Crystal	Method	Remark	ρ (Kubo-Greenwood, 300 K) [uOhm cm]
a-Ni62Zr25Si13	DFT (r2SCAN)	a learned potential made the glass	178
a-Ta74Si26	DFT (r2SCAN)	a learned potential made the glass	192
amorphous Cu56Y21Si15Al8	DFT (r2SCAN)	a learned potential made the glass	182
a-Cu43Ni16Zr11B30	DFT (r2SCAN)	a learned potential made the glass	170
a-Zr77Ni9Ta6P8	DFT (r2SCAN)	a learned potential made the glass	162